formula; space group; functional; remark; ratio of bulk to shear moduli (K/G); speed of sound (longitudinal) [km s⁻¹]; transverse speed of sound [km s⁻¹]; mean acoustic wave velocity [km s⁻¹]; Debye characteristic temperature [K]; minimum lattice thermal conductivity [W/mK]
orthorhombic Sc3Ga4; Immm; DFT (r2SCAN); metallic, and in good metals electrons carry most of the heat; 1.52; 5.45; 3.23; 3.58; 402; 0.94